Task: estimate the a learned potential, quasi-harmonic to first order, at constant pressure, on a structure that the potential relaxed and DFT didn't result for O3-LiO2V.
Answer: MLIP-predicted specific heat at constant pressure at 300 K 79.6 J/(mol K)

Task: estimate the a learned potential, quasi-harmonic to first order, at constant pressure, on a structure that the potential relaxed and DFT didn't result for orthorhombic CaCo2O4 [Pmmn].
Answer: MLIP-predicted specific heat at constant pressure at 300 K 123.2 J/(mol K)

Task: estimate the a learned potential, quasi-harmonic to first order, at constant pressure, on a structure that the potential relaxed and DFT didn't result for cubic La4Pt3 [I-43d].
Answer: MLIP-predicted specific heat at constant pressure at 300 K 174.3 J/(mol K)

Task: estimate the a learned potential, quasi-harmonic to first order, at constant pressure, on a structure that the potential relaxed and DFT didn't result for rhombohedral CoGdO3 [R-3c].
Answer: MLIP-predicted specific heat at constant pressure at 300 K 97.0 J/(mol K)

Q: What does a learned potential, quasi-harmonic to first order, at constant pressure, on a structure that the potential relaxed and DFT didn't give for tetragonal P2Rh2Tb [P4/nmm]?
A: The MLIP-predicted specific heat at constant pressure at 300 K is 114.5 J/(mol K).

Task: estimate the a learned potential, quasi-harmonic to first order, at constant pressure, on a structure that the potential relaxed and DFT didn't result for orthorhombic Ca3Ga5Pd2Zn4 [Immm].
Answer: MLIP-predicted specific heat at constant pressure at 300 K 347 J/(mol K)